With r2SCAN, an upper bound, we obtain for NbAl$_{2}$LiN$_{4}$ (Pmn2$_{1}$) a polarisation switching energy barrier E$_{b}$ of 48.8 meV per atom.